DFT results

## La3Zn4Ge4 (Immm)
r2SCAN results
bare intraband plasma frequency ħω_p: 2.97 eV
lowest principal unscreened plasma frequency: 2.83 eV
lowest plasmon energy: 13.89 eV
solar-weighted absorptance of an optically thick sample: 49 %
light transmittance τv of a 10 nm layer: 22 %
spectral width of the hyperbolic regime: 0.00 eV

## HfCrFeAl (No. 216)
r2SCAN results
B/G: 1.31
longitudinal elastic wave velocity (vl): 5.48 km s⁻¹
transverse acoustic velocity: 3.37 km s⁻¹
mean acoustic wave velocity: 3.72 km s⁻¹
Debye characteristic temperature: 452 K
minimal lattice thermal conductivity (k_min): 1.1 W/m-K

## Cr5B3(112) on top of TaIrTe4(001)
r²SCAN+rVV10 results
work per unit area to separate the interface into two free surfaces: 1.95 J m-2
minimum atom–atom distance between film and substrate: 2.47 Å
Φ(film) − Φ(substrate): -0.618 eV

## PrPdZn (No. 189)
r2SCAN results
mean atomic volume: 21 Å³/atom